We ran HSE on a (110) slab of intermetallic RhNi2Al3 (P4/mmm) (12.3 Å thick layer) and found that its density of states within about 0.2 eV of the Fermi level is 0.317 states/eV per atom.
When VSe4I (C2/c) is calculated with r2SCAN+rVV10, the states at the Fermi level is 0.20 per eV per atom.
When the rubidium scandium plutonium selenide Rb3Sc2PuSe6 (C2/m) is calculated with r2SCAN+rVV10, the hole mass (along b) is 7.0 m_e and the hole mass (along a) is 14 m_e.
We ran HSE on S on B's site in NaBS2 (R-3c) and found that its transition level above valence band (+1/-1) is 1.25 eV and its transition level below conduction band (+1/-1) is 2.25 eV.
We ran r2SCAN+rVV10 on HgCu2GeTe2S2 (C2) and found that its formation energy is -0.23 eV per atom.
When Mg2CdZnO4 (R-3m) is calculated with GGA-PBEsol, the lowest optical phonon at the zone centre (negative if imaginary) is 87.71 cm⁻¹, the mean electronic relative permittivity is 4.412 and the long-wavelength refractive index (mean over directions) is 2.100.
We ran r2SCAN+rVV10 shifted to the HSE06 gap on the copper zirconium iodide CuZrI6 (C2) and found that its theoretical onset above band gap is 0.06 eV, its onset of direct absorption at 10 per μm is 1.20 eV, its direct absorption at 589 nm is 10 per μm and its efficiency of an ideal solar cell 0.5 μm thick by direct absorption is 29.7 %.
We ran r²SCAN on AgAsTeO6 (P-31c) and found that its electron effective mass is 0.36 electron masses.
We ran HSE on BaMg2AsBi (Cm) and found that its lattice constant a is 8.098 Å, its lattice constant b is 4.680 Å, its lattice constant c is 8.012 Å, its density is 5.139 g/cm³, its mean distance to the nearest neighbour is 2.895 Å and its mean distance from As to its 4 nearest neighbours is 2.781 Å.
We ran r2SCAN with HSE06 band edges on interstitial O in LaNbO4 (I41/a) (in the growth that favours it most) and found that its formation energy with Fermi level at valence band top (charge +2) is 0.41 eV, its formation energy with Fermi level at valence band top (charge +1) is 1.15 eV, its formation energy with Fermi level at valence band top (charge 0) is 2.27 eV, its formation energy with Fermi level at valence band top (charge -1) is 4.98 eV and its formation energy with Fermi level at valence band top (charge -2) is 7.26 eV.
When Ca3RuIn3Sn2 (P-62m) is calculated with r²SCAN, the density is 5.88 g/cm³.
We ran r²SCAN on Pd2Ag2SbAs (P4mm) (same cell size and shape as Rh2Pd2SbAs) and found that its mean distance to the nearest neighbour is 2.549 Å and its mean distance from the Ag site to its 12 nearest neighbours is 2.786 Å.
We ran r²SCAN on BaCaC2O6 (P321) and found that its strongest Raman line is 142 cm-1, its strongest Raman line percent of area is 19, its strongest Raman line efficiency is 43 ×10⁻⁹ per cm per sr, its total Raman efficiency is 230 ×10⁻⁹ per cm per sr and its mean electronic permittivity is 2.69.
When the platinum zirconium nitride PtZr6N4 (Cmcm) is calculated with r²SCAN, the resistivity times mean free path along worst axis is 32.3 ×10⁻¹⁶ Ω m².
We ran r²SCAN on the barium ytterbium hafnium oxide BaYbHf2O6 (Pmn2_1) (temperature: 300) and found that its lattice thermal conductivity along c at 300 K by the Boltzmann equation in r2SCAN is 3.66 W/(m K).
When intermetallic VCr2 (I4/mmm) is calculated with r²SCAN, the resistivity times mean free path along worst axis is 13.4 ×10⁻¹⁶ Ω m².